Computed values

strontium gold silicide (SrAuSi) (space group P6_3/mmc) by r2SCAN-L → unit-cell volume 148.4 Å³, number of formula units Z 2
YAlCO (space group R-3m) by SevenNet-0 (machine-learned potential) → cell volume V (hexagonal axes, Z = 6) 325.2 Å³, volume per atom 13.55 Å³
As2Se3 (space group C2/m) by r2SCAN+D3(BJ) → volume of the conventional unit cell 479.7 Å³, number of formula units Z 4
aluminum indium gallium antimonide (Al2InGa3Sb6) (space group P31m) by DFT-PBEsol → unit cell volume 357.3 Å³, number of atoms in the cell 12, volume per atom 29.78 Å³
Sn3PtSe8 (space group C2/m) by rev-vdW-DF2 → unit cell volume 604.7 Å³, number of atoms in the cell 24
intermetallic YSc3 (space group P6_3/mmc) by DFT-HSE06 → cell volume (8 atoms) 218.2 Å³
white P (space group P-1) by HSE06+D3(BJ) → cell volume 559.9 Å³, number of atoms in the cell 24
K2ThCl4IBr (space group Cm) by MS0 → volume of the conventional unit cell (18 atoms) 653.0 Å³
intermetallic CoNi2Al3 (space group P-3m1) by PET-MAD-S 1.6 (machine-learned potential) → cell volume V 69.85 Å³, number of atoms in the cell 6
In5SbAs4 (space group R3m) by DFT (LDA) → volume of the unit cell (hexagonal axes) 864.6 Å³, number of formula units Z 3
intermetallic BaY3Pt4 (space group Pmmn) by DFT-PBEsol → volume of the unit cell (Z = 2) 371.2 Å³, volume per atom 23.20 Å³
intermetallic LuRh2In (space group Fm-3m) by DFT-r2SCAN → unit cell volume (Z = 4) 277.0 Å³